Calculated properties

Calculations on Zn26CaS27 in F-43m, #216 with DFT (r2SCAN) yield a total spin moment of 0.00 μB/formula unit.